First-principles data

Ca₂HgO₂Br₂ (C2/m) by r²SCAN shifted to the HSE06 gap => static index of refraction (electronic only) 1.96, optical permittivity ε_opt 3.84, n(589 nm) 2.01, zero-frequency electronic birefringence Δn(0) 0.096, birefringence at 589 nm 0.110, V_d 29
Co₃Mn₃Sn₂O₁₆ (Cm) by r²SCAN+U shifted to the HSE06 gap => static index of refraction (electronic only) 2.50, optical permittivity ε_opt 6.23, n(589 nm) 2.71, zero-frequency electronic birefringence Δn(0) 0.236, birefringence at 589 nm 0.312, optical absorption edge at 1 μm⁻¹ (direct transitions only) 2.74 eV
Cu3(PO4)F3 (R3) by r²SCAN shifted to the HSE06 gap => static index of refraction (electronic only) 1.65, optical permittivity ε_opt 2.71, n(589 nm) 1.69, zero-frequency electronic birefringence Δn(0) 0.045, birefringence at 589 nm 0.053, V_d 19
PtRu2O6 (P-3m1) by r²SCAN shifted to the HSE06 gap => static index of refraction (electronic only) 3.55, optical permittivity ε_opt 12.6, n(589 nm) 4.21, zero-frequency electronic birefringence Δn(0) 0.127, birefringence at 589 nm 0.762, optical absorption edge at 1 μm⁻¹ (direct transitions only) 1.41 eV
NaSrCuS₂ (P2/c) by r²SCAN shifted to the HSE06 gap => static index of refraction (electronic only) 2.08, optical permittivity ε_opt 4.31, n(589 nm) 2.16, zero-frequency electronic birefringence Δn(0) 0.117, birefringence at 589 nm 0.132, V_d 17
Ca₄Sb₆O₁₉ (I23) by r²SCAN shifted to the HSE06 gap => static index of refraction (electronic only) 1.81, optical permittivity ε_opt 3.28, n(589 nm) 1.84, V_d 44, optical absorption edge at 1 μm⁻¹ (direct transitions only) 5.10 eV, calculated E_onset − E_g 0.88 eV
K2OsO4 (C2/m) by r²SCAN shifted to the HSE06 gap => static index of refraction (electronic only) 1.82, optical permittivity ε_opt 3.31, n(589 nm) 1.90, zero-frequency electronic birefringence Δn(0) 0.046, birefringence at 589 nm 0.080, optical absorption edge at 1 μm⁻¹ (direct transitions only) 2.52 eV
Tl₃PrTm₂Se₆ (C2/m) by r²SCAN+rVV10 shifted to the HSE06 gap => static index of refraction (electronic only) 2.74, optical permittivity ε_opt 7.51, n(589 nm) 3.00, zero-frequency electronic birefringence Δn(0) 0.083, birefringence at 589 nm 0.106, optical absorption edge at 1 μm⁻¹ (direct transitions only) 2.78 eV